First-principles data

Pd4Si3Ge (No. 6) | PBEsol | DOS within ~0.2 eV of E_F 0.237 states/eV per atom | Hill-averaged shear modulus G_H 65.65 GPa | Young's modulus (Voigt–Reuss–Hill average) 173.7 GPa | polycrystalline Poisson's ratio ν (Hill average) 0.323 | longitudinal wave speed c_L in a polycrystal 5.555 km s⁻¹ | S-wave velocity of the polycrystalline material 2.840 km s⁻¹
CdBeSi2P4 (No. 82), chromium-for-cadmium substitution | r2SCAN with HSE06 band edges | double donor level (+1/+2) above E_v 0.11 eV | double donor level (+1/+2) below E_c 1.95 eV | donor level (0/+1) above E_v 0.71 eV | donor level (0/+1) below E_c 1.34 eV | acceptor level (-1/0) above E_v 1.39 eV | acceptor level (-1/0) below E_c 0.67 eV